{"formula": "CdClO2Sb", "sg": "Cmcm, No. 63", "xc": "r²SCAN", "unit cell volume (20 atoms) [Å³]": 332.0, "volume per atom [Å³]": 16.60}
{"formula": "AuF4Sc", "sg": "P4/mmm, No. 123", "xc": "r²SCAN", "cell volume V (Z = 1) [Å³]": 77.80}
{"formula": "AlRh2NiC", "sg": "P4/mmm", "xc": "DFT-LDA", "unit cell volume [Å³]": 58.51, "number of formula units Z": 1}
{"formula": "Heusler AlIr2Mn", "xc": "r²SCAN", "volume of the unit cell [Å³]": 219.5, "number of atoms in the cell": 16}
{"formula": "Ta2Nb", "sg": "C2/m", "xc": "PET-OMAD-S (machine-learned potential)", "volume of the conventional unit cell [Å³]": 105.7, "number of formula units Z": 2}
{"formula": "monoclinic BaBiO3", "sg": "C2/m, No. 12", "xc": "GGA-PBEsol", "conventional cell volume [Å³]": 328.3, "number of formula units Z": 4}
{"formula": "As3Ba2O2Sr4", "sg": "I4/mmm, No. 139", "xc": "r2SCAN+rVV10", "unit cell volume [Å³]": 618.6, "number of formula units Z": 2}
{"formula": "CoFe", "sg": "Cmmm, No. 65", "xc": "GGA-PBEsol", "unit-cell volume [Å³]": 43.54, "number of formula units Z": 2}
{"formula": "β-cristobalite SiO2", "sg": "I-42d", "xc": "rigid-ion Morse (force field)", "remark": "doubtful", "cell volume [Å³]": 204.1, "number of formula units Z": 4}
{"formula": "CrO4Rb2", "sg": "P-3m1, No. 164", "xc": "r2SCAN+U", "conventional cell volume (Z = 2) [Å³]": 272.2}
{"formula": "F3Na3O3W", "sg": "R3, No. 146", "xc": "HSE", "unit-cell volume (hexagonal axes) [Å³]": 405.9, "number of formula units Z": 3, "volume per atom [Å³]": 13.53}
{"formula": "Ga2La3Ru", "sg": "Pnma, No. 62", "xc": "r²SCAN", "unit-cell volume (Z = 4) [Å³]": 645.8}
{"formula": "Hf3TiSSe7", "sg": "Cm", "xc": "PBE+D3(BJ)", "unit cell volume (24 atoms) [Å³]": 552.2}
{"formula": "Na3GaGeO5", "sg": "Pna21", "xc": "r2SCANh", "volume of the unit cell (40 atoms) [Å³]": 520.4}
{"formula": "AuGeY2", "sg": "Amm2, No. 38", "xc": "PET-OMAD-S (machine-learned potential)", "volume of the conventional unit cell (Z = 2) [Å³]": 183.4, "volume per atom [Å³]": 22.93}
{"formula": "AlGa4P2Sb3", "sg": "Cm, No. 8", "xc": "PET-MAD-S 1.6 (machine-learned potential)", "volume of the conventional unit cell [Å³]": 503.3, "number of formula units Z": 2}
{"formula": "AsBeCs", "sg": "P63/mmc, No. 194", "xc": "PET-MAD-S 1.6 (machine-learned potential)", "unit cell volume [Å³]": 157.1, "number of atoms in the cell": 6}
{"formula": "marcasite P2Ru", "xc": "GGA-PBEsol", "unit cell volume [Å³]": 85.70, "number of atoms in the cell": 6}
{"formula": "CaO8Sn3Sr", "sg": "Cm, No. 8", "xc": "r2SCAN+rVV10", "unit cell volume (26 atoms) [Å³]": 370.5, "volume per atom [Å³]": 14.25}
{"formula": "F2Mg", "sg": "Pbcn, No. 60", "xc": "r²SCAN", "conventional cell volume (Z = 4) [Å³]": 128.4}
{"formula": "Ba2CoO6Se", "sg": "Fm-3m, No. 225", "xc": "GGA-PBEsol", "volume of the conventional unit cell [Å³]": 502.3, "number of atoms in the cell": 40}
{"formula": "sulvanite-type Cu3Se4V", "xc": "PET-OMAD-S (machine-learned potential)", "cell volume V [Å³]": 167.4, "number of formula units Z": 1, "volume per atom [Å³]": 20.93}
{"formula": "CuIr2Sn2", "sg": "C2/m", "xc": "SevenNet-l3i5 (machine-learned potential)", "cell volume V (10 atoms) [Å³]": 184.9}
{"formula": "TiGeSi2O8", "sg": "Imm2", "xc": "GGA-PBEsol", "cell volume [Å³]": 212.1, "number of formula units Z": 2, "volume per atom [Å³]": 8.839}
{"formula": "GeTi2", "sg": "I4/mmm, No. 139", "xc": "HSE", "unit cell volume [Å³]": 94.25, "number of formula units Z": 2, "volume per atom [Å³]": 15.71}
{"formula": "O5PmScSi", "sg": "C2/c, No. 15", "xc": "r²SCAN", "volume of the conventional unit cell (32 atoms) [Å³]": 398.1}
{"formula": "Se2Sn", "sg": "C2221, No. 20", "xc": "r²SCAN", "unit cell volume [Å³]": 860.8, "number of formula units Z": 8, "volume per atom [Å³]": 35.87}
{"formula": "Al6Mn3Nb2V", "sg": "Imm2, No. 44", "xc": "r²SCAN", "unit cell volume (Z = 2) [Å³]": 326.7}
{"formula": "RuNiAgAl", "sg": "F-43m", "xc": "r²SCAN", "volume of the conventional unit cell (16 atoms) [Å³]": 220.1, "volume per atom [Å³]": 13.76}
{"formula": "As3Ca2PSi2", "sg": "C2, No. 5", "xc": "r2SCANh", "volume of the conventional unit cell [Å³]": 375.5, "number of formula units Z": 2, "volume per atom [Å³]": 23.47}
{"formula": "AlBPSb", "sg": "Pmm2, No. 25", "xc": "GGA-PBE", "cell volume [Å³]": 77.65, "number of formula units Z": 1, "volume per atom [Å³]": 19.41}
{"formula": "AlGeMn6", "sg": "Cmmm, No. 65", "xc": "r²SCAN", "unit cell volume [Å³]": 209.3, "number of formula units Z": 2}